r²SCAN gives 2H-YCuO2 (P63/mmc) a ΔHf of -2.64 eV per atom.
r²SCAN predicts that a (10-12) slab of barium yttrium sulfide (BaY2S3) (P-3m1) (outermost layer S, subsurface Y) has an E_vac − EF of 1.91 eV.
r²SCAN predicts that magnesium palladium phosphide (Mg3Pd7P2) (Cmmm) has an average Bader volume of Mg of 6.4 Å³, an average Bader volume of Pd of 20.5 Å³ and an average Bader volume of P of 16.5 Å³.
r²SCAN+rVV10 predicts that rubidium lutetium iron sulfide (RbLuFeS3) (P21/m) has a theoretical band gap Eg of 0.22 eV.
r²SCAN+rVV10 predicts that Ba2Ag2ThSe5 (C2/m) (at 300 K) has a cubic anharmonic force as a percentage of the harmonic force at classical thermal displacements of 22, a 4ph percentage of the scattering rate of heat-carrying modes of 13 and a percentage contribution of tunneling to thermal conductivity of 12.
r²SCAN+rVV10 predicts that non-crystalline Si17.2Na13.4Al11.3O58.1 (remark: a learned potential made the glass; this method failed its lab check; its conductivities tend to be low) has a kAF (T = 100 K) of 0.432 W/(m K), a kAF (T = 150 K) of 0.587 W/(m K), a kAF (T = 200 K) of 0.692 W/(m K), a kAF (T = 250 K) of 0.765 W/(m K), a kAF (T = 400 K) of 0.892 W/(m K) and a kAF (T = 500 K) of 0.936 W/(m K).
r²SCAN+rVV10 gives P21/m HfS3(001) on F-43m SiC(110) an interfacial work of separation of 0.725 J m-2, a closest atomic contact across the interface of 1.86 Å and an interface dipole barrier of -0.00190 eV.
AM05+U predicts that CaLaPTe (R3m) has an average volume per atom of 29.1 Å3/atom.
r²SCAN predicts that the Ca-Co-Sn compound Ca2CoSn8 (P4/mmm) has a 3d-projected electron count per Co site in the occupied bands of 8.0, an occupied Co 3d band center relative to the Fermi level of -1.66 eV, a 5s-projected electron count per Sn site in the occupied bands of 1.6, an occupied Sn 5s band center relative to the Fermi level of -7.09 eV, a 5p-projected electron count per Sn site in the occupied bands of 2.7 and an occupied Sn 5p band center relative to the Fermi level of -3.21 eV.
r²SCAN predicts that the Sc-Pd-Al compound ScPd6Al (P4/mmm) (remark: metallic, and in good metals electrons carry most of the heat) has a B/G of 3.03, a speed of sound (longitudinal) of 5.00 km s⁻¹, a transverse acoustic velocity of 2.40 km s⁻¹, a Debye velocity of 2.69 km s⁻¹, a TD of 325 K and a minimum phonon thermal conductivity of 0.89 W/(m K).
r²SCAN with HSE06 band edges gives a Na vacancy defect in sodium cadmium uranium nitride (Na4CdU3N8) (R-3m) (site 9e at 0.5 0 0, in equilibrium with the phases into which the crystal would decompose) a formation energy ΔEf with the Fermi level at the center of the bandgap of 1.44 eV.
r²SCAN gives Sr2ZnMnO2S2 (P3m1) a B/G of 2.16, a speed of sound (longitudinal) of 5.13 km s⁻¹, a transverse acoustic velocity of 2.74 km s⁻¹, a Debye velocity of 3.06 km s⁻¹, a TD of 339 K and a minimum phonon thermal conductivity of 0.82 W/(m K).
r²SCAN predicts that the Sc-Mg-Sn compound ScMgSn2 (I4/mmm) (remark: metallic, and in good metals electrons carry most of the heat) has a B/G of 2.27, a speed of sound (longitudinal) of 4.23 km s⁻¹, a transverse acoustic velocity of 2.23 km s⁻¹, a Debye velocity of 2.49 km s⁻¹, a TD of 262 K and a minimum phonon thermal conductivity of 0.60 W/(m K).
r²SCAN predicts that RbZn2SbH2 (Cmcm) has a ΔHf of -0.22 eV per atom.
r²SCAN+rVV10 predicts that the 121Sb nuclear gamma resonance (NGR) spectrum of strontium silver bismuth antimonide (SrAg2BiSb) (P4/nmm) has a Sb Mössbauer isomer shift with respect to InSb of 1.40 mm/s, a quadrupole coupling eQV_zz at the Sb site of -2.32 mm/s, a Vzz(Sb) of 5.29 ×10²¹ V/m² and a ηQ(Sb) of 0.00.
r²SCAN with HSE06 band edges predicts that Hf on the Y site in Y2Hf2O5Se2 (I4/mmm) (in the growth that favours it most) (remark: further charges may be stable) has a formation energy ΔEf with the Fermi level at the center of the bandgap of 0.99 eV.
LDA predicts that MgAg8Sn2 (C2/m) has a DOS within ~0.4 eV of EF of 0.283 states/eV per atom.
GGA-PBEsol predicts that magnesium gallium selenide (MgGa2Se4) (P-42m) (remark: without LO-TO splitting) has a highest-frequency Γ mode without LO–TO splitting of 298 1/cm.
r²SCAN predicts that Ba3Rh4Sn4 (I-43m) has a theoretical band gap Eg of 0.00 eV.
r²SCAN gives CsNp(PO4)2 (P-3) (at 300 K) a lattice thermal conductivity along [001] of 0.60 W/(m K).
r²SCAN+rVV10 gives HgBeTe2 (I-42d) a B/G of 2.08, a speed of sound (longitudinal) of 3.49 km s⁻¹, a transverse acoustic velocity of 1.89 km s⁻¹, a Debye velocity of 2.11 km s⁻¹, a TD of 207 K and a minimum phonon thermal conductivity of 0.44 W/(m K).
MACE-MPA-0 (machine-learned potential) gives Au2Cu2SnIn (I4mm) an incompressibility of 80 GPa.
r²SCAN+rVV10 with HSE06 band edges predicts that P63/mmc WSe2(0001) on P-3m1 HfS2(0001) has a valence band offset Ev(film) − Ev(substrate) of 1.72 eV and a conduction band offset Ec(film) − Ec(substrate) of 1.29 eV.
HSE gives cesium chromium chloride (Cs3Cr2Cl9) (P63/mmc) a theoretical smallest valence-to-conduction band separation at the same k-point of 4.09 eV.
GGA-PBEsol predicts that sodium potassium gold phosphide (NaKAuP) (Ama2) (remark: without LO-TO splitting) has a highest-frequency Γ mode without LO–TO splitting of 333 1/cm.
r²SCAN+rVV10 shifted to the HSE06 gap gives lithium silver lead bromide (LiAgPb2Br6) (R3) an optical absorption edge at 1 μm⁻¹ (direct transitions only) of 4.09 eV, a theoretical absorption onset relative to the band gap of 0.03 eV, an optical absorption edge at 10 μm⁻¹ (direct transitions only) of 4.19 eV, an optical absorption coefficient for vertical transitions at a wavelength of 589 nm of 0.00 per μm and a limiting efficiency of a 0.5-micrometre-thick solar cell based on the direct absorption spectrum of 0.0 %.
r²SCAN gives the Y-Hf-Ni compound YHfNi2 (P4/mmm) a theoretical band gap Eg of 0.00 eV.
r²SCAN+rVV10 gives Nb4P2S21 (C2) an elastic stiffness C11 of 25.6 GPa, an elastic stiffness C12 of 10.5 GPa, an elastic stiffness C13 of 11.2 GPa, an elastic stiffness C22 of 23.5 GPa, an elastic stiffness C23 of 13.1 GPa and an elastic stiffness C33 of 96.7 GPa.
r²SCAN predicts that scandium iridium oxide (ScIr2O6) (P-31m) has an elongation of the equilibrium crystal habit of 1, an ECS flatness of 1.7, an area-weighted mean surface energy from the Wulff construction of 1.24 J m-2, an E_f of a 5 nm nanoparticle of -1.479 eV per atom and a Wulff shape sphericity Ψ of 0.91.
r²SCAN+rVV10 predicts that lanthanum zinc antimonide (La4Zn3Sb8) (I-42m) has an absorptive part ε2 of the interband dielectric function averaged from 800 to 2500 nm of 12.
r²SCAN gives Ta6O13 (C2/m) a modulus of rigidity of 52.8 GPa, a modulus of elasticity of 145 GPa, a transverse contraction ratio of 0.37, a density of 8.42 g/cm³, a bulk modulus of 185 GPa and an AU of 5.1.
G0W0+BSE predicts that PF3 (Ama2) has an Eb (lowest direct exciton) of 2.868 eV, an EX (lowest bright state) of 7.581 eV, an absorption edge at α = 10 μm⁻¹ of 7.364 eV, a reflectivity R(λ = 589 nm) of 2.753 %, a n at 589 nm of 1.398 and a n at 193 nm of 1.626.